1. Ba2 In1 S5 Y1 (Cmc2<sub>1</sub>): r²SCAN+rVV10 phonon free energy F<sub>ph</sub>(50 K) 31 meV atom⁻¹, phonon free energy F<sub>ph</sub>(100 K) 27 meV atom⁻¹, phonon free energy F<sub>ph</sub>(200 K) 7 meV atom⁻¹, phonon free energy F<sub>ph</sub>(298 K) -23 meV atom⁻¹, phonon free energy F<sub>ph</sub>(600 K) -160 meV atom⁻¹, phonon free energy F<sub>ph</sub>(1000 K) -400 meV atom⁻¹
2. ordered In<sub>0.875</sub>Ga<sub>0.125</sub>P (F-43m): r²SCAN+rVV10 phonon free energy F<sub>ph</sub>(50 K) 39 meV atom⁻¹, phonon free energy F<sub>ph</sub>(100 K) 35 meV atom⁻¹, phonon free energy F<sub>ph</sub>(200 K) 17 meV atom⁻¹, phonon free energy F<sub>ph</sub>(298 K) -10 meV atom⁻¹, phonon free energy F<sub>ph</sub>(600 K) -136 meV atom⁻¹, phonon free energy F<sub>ph</sub>(1000 K) -360 meV atom⁻¹